DFT results

With PBE (five facets), we obtain for the L1_2-type compound Al$_{3}$Sc at a richness in scandium of 0.56 a percentage of exposed {100} facets of 28.3 %, a share of the leading facets of 51.4 %, an average work function of 4.05 eV and an average surface stress τ$_{avg}$ of 1.28 N/m.